DFT results

formula  space group  system  functional  remark  result
CsAg2ScP2O8  #164  at the lattice parameters of CsK2ScP2O8  hybrid DFT (HSE06)  -  mean distance to the closest neighbouring atom 1.826 Å; average distance from the Ag site to its 7 nearest neighbors 2.860 Å
SrMgBiI  #166  -  r²SCAN+rVV10  -  Vzz at the I nucleus -2.60 ×10²¹ V/m²; I-site field-gradient asymmetry parameter 0.00; modulus of the iodine nuclear quadrupole coupling e²Qq/h 43.2 MHz; I NQR frequency ν_NQR (highest line) 13.0 MHz
carbon diselenide (CSe2)  #60  at 3 GPa  DFT-PBEsol  doubtful: it includes the strain energy of another functional's geometry  relative enthalpy ΔH vs. the P42/mnm polymorph -21.19 meV atom⁻¹
Ag (111)–1L-WSSe (S side down) interface  -  -  r²SCAN+rVV10 with HSE06 band edges  this method failed a lab check: a barrier's change between two contacts, against spectra  n-SBH 0.336 eV; p-SBH 1.59 eV
Bi(HSeO3)(SeO3)  Cc  Cl on O's site, site 4a at 0.24 0.23 0.13  hybrid DFT (HSE06)  -  (0/+) defect level above the top of the valence band 2.42 eV; (0/+) defect level below the bottom of the conduction band 2.45 eV; (−/0) defect level above the top of the valence band 2.59 eV; (−/0) defect level below the bottom of the conduction band 2.29 eV
copper diselenite (CuSe2O5)  #60  -  DFT (r2SCAN)  -  hull distance 30 meV atom⁻¹; cohesive energy per atom 3.64 eV per atom; mass per unit volume 4.76 g/cm3
Ca2MgNi4Ge3  P-4m2  -  DFT (r2SCAN)  -  Vzz at the Ca nucleus 1.10 ×10²¹ V/m²; Ca-site field-gradient asymmetry parameter 0.23; modulus of the calcium nuclear quadrupole coupling e²Qq/h 1.09 MHz; Ca NQR frequency ν_NQR (highest line) 0.232 MHz; Vzz at the Mg nucleus 0.46 ×10²¹ V/m²; Mg-site field-gradient asymmetry parameter 0.00
T1-pentamolybdenum trisilicide(100) surface  -  Mo termination above Si  DFT (r2SCAN)  -  surface energy per unit area 2.55 J m⁻²
BaHfSe3  #63  -  r²SCAN + SOC  -  spin splitting ΔEVB 0.00 meV; valence-band spin-splitting constant 0.00 eV Å; conduction-band spin splitting Δc 0.00 meV; SOC-induced spin-splitting parameter α (conduction band) 0.00 eV Å
TaNb3V8  #156  -  DFT (r2SCAN)  -  Ta 5d orbital occupancy per atom 4.0; centroid of the occupied Ta 5d PDOS (EF = 0) -1.54 eV; Nb 4d orbital occupancy per atom 4.3; centroid of the occupied Nb 4d PDOS (EF = 0) -1.54 eV; V 3d orbital occupancy per atom 4.0; centroid of the occupied V 3d PDOS (EF = 0) -1.29 eV
AuSc4SeS2  #10  -  DFT (r2SCAN)  -  Fermi-level DOS including spin-orbit effects 0.56 per eV per atom
Sr14Sn3As12  #146  -  r²SCAN+rVV10  -  spontaneous polarization 19.4 μC/cm²; upper limit of the energy barrier to polarisation reversal 73.3 meV atom⁻¹; upper bound on the polar well depth 73.3 meV atom⁻¹; upper limit of the intrinsic coercive field 34.0 MV/cm; energy difference ΔE (non-polar reference minus polar structure) 73.3 meV atom⁻¹
Ca2MgO3  #36  -  DFT (r2SCAN)  -  mass per unit volume 3.26 g/cm3; decomposition energy ΔEd (compound minus competing phases) 55 meV atom⁻¹; cohesive energy per atom 5.48 eV per atom
In3AlSb4  #215  Sb_Al  r²SCAN+rVV10 with HSE06 band edges  -  (+/2+) defect level above the top of the valence band 0.29 eV; (+/2+) defect level below the bottom of the conduction band 0.55 eV; (0/+) defect level above the top of the valence band 0.66 eV; (0/+) defect level below the bottom of the conduction band 0.18 eV
BaMg2Al2  I4/mmm  -  DFT (r2SCAN)  -  elastic stiffness C11 78.9 GPa; elastic stiffness C12 12.3 GPa; elastic stiffness C13 26.4 GPa; elastic stiffness C33 65.7 GPa; elastic stiffness C44 33.6 GPa; elastic stiffness C66 26.9 GPa
Ti4PtSe10  #164  -  GFN1-xTB (tight binding)  -  mean density of states in a window of roughly ±0.4 eV centred on EF 1.572 states/eV per atom